First-principles data

Formula	Space group	Case	Functional	HSE06+G0W0 band gap with spin-orbit coupling [eV]	Conduction-band-edge exchange splitting ΔEex (G₀W₀/HSE06 + SOC) [eV]	HSE06+G0W0+SOC energy of the lowest empty d level relative to the conduction band minimum [eV]
Fe2GaO6V	R3	start: HSE06	spin-polarised G0W0@HSE06 (with r²SCAN+U's spin-orbit coupling added)	2.23	1.76	0.00